Calculated properties

LiNbF₆ [Fm3̄m, #225]; SCAN+rVV10; calculated smallest direct gap 5.890 eV